Q: What does r2SCAN+rVV10 with HSE06 band edges give for O substituting for S in Ga2TeS4 (I4/m, #87) (in the growth that favours it most) (remark: further charges may be stable)?
A: The formation energy with Fermi level in mid gap is 0.99 eV.

Q: What does r2SCAN with HSE06 band edges give for Pm on Sr's site in SrGa2Si2O8 (C2/c) (in the growth that favours it most)?
A: The formation energy with Fermi level in mid gap is -0.25 eV.

Q: What does r2SCAN with HSE06 band edges give for a vacant Ba site in BaZn2Si2O7 (Cmcm, #63) (in the growth that favours it most) (remark: further charges may be stable)?
A: The formation energy with Fermi level in mid gap is 2.15 eV.

Q: What does r2SCAN+rVV10 with HSE06 band edges give for a vacant P site in SrCa2P2 (P-3m1, #164) (in the growth that favours it most) (remark: further charges may be stable)?
A: The formation energy with Fermi level in mid gap is 0.10 eV.

Q: What does r2SCAN+rVV10 with HSE06 band edges give for Li substituting for Cd in Cu2CdSnTe4 (I-42m, #121) (in the growth that favours it most)?
A: The formation energy with Fermi level in mid gap is 0.10 eV.

Task: estimate the r2SCAN with HSE06 band edges result for As on Al's site in Al8SbAs7 (F-43m) (site 16e at 0.13 0.13 0.13, in the growth that favours it most).
Answer: formation energy with Fermi level in mid gap 2.40 eV

Q: What does r2SCAN with HSE06 band edges give for Mg substituting for La in La3YO6 (R-3, #148) (in the growth that favours it most)?
A: The formation energy with Fermi level in mid gap is 1.41 eV.

Q: What does r2SCAN+rVV10 with HSE06 band edges give for a vacant C site in C16H8F4N2S2 (P2_1/c, #14) (site 4e at 0.02 0.03 0.34, in equilibrium with the phases into which the crystal would decompose)?
A: The formation energy with Fermi level in mid gap is 0.54 eV.

Q: What does r2SCAN+rVV10 with HSE06 band edges give for Li substituting for Cd in HgCd2Te3 (Cmc2_1, #36) (in the growth that favours it most)?
A: The formation energy with Fermi level in mid gap is 0.22 eV.

Q: What does r2SCAN with HSE06 band edges give for Ag in an interstitial position in monoclinic HfO2 (in the growth that favours it most) (remark: further charges may be stable)?
A: The formation energy with Fermi level in mid gap is 4.51 eV.

Task: estimate the r2SCAN with HSE06 band edges result for interstitial H in ZnSnP14 (Pnma) (in the growth that favours it most).
Answer: formation energy with Fermi level in mid gap 1.17 eV

Task: estimate the r2SCAN+rVV10 with HSE06 band edges result for Sb on Te's site in Ga4GeSb2Te (I-42m) (in the growth that favours it most).
Answer: formation energy with Fermi level in mid gap -0.18 eV

Q: What does r2SCAN with HSE06 band edges give for Pr substituting for Sb in CoSbS3 (Pnma, #62) (in the growth that favours it most)?
A: The formation energy with Fermi level in mid gap is 0.71 eV.

Task: estimate the r2SCAN with HSE06 band edges result for interstitial H in Sr3Ta6Si4O26 (P-62m) (in the growth that favours it most).
Answer: formation energy with Fermi level in mid gap -0.54 eV

Q: What does r2SCAN with HSE06 band edges give for H in an interstitial position in Pb6B10O21 (P-1, #2) (in the growth that favours it most)?
A: The formation energy with Fermi level in mid gap is 0.95 eV.

Task: estimate the r2SCAN with HSE06 band edges result for Al substituting for Mg in Mg3Nb2O8 (Cmce, #64) (site 8e at 0.25 0.13 0.25, in the growth that favours it most) (remark: further charges may be stable).
Answer: formation energy with Fermi level in mid gap -0.19 eV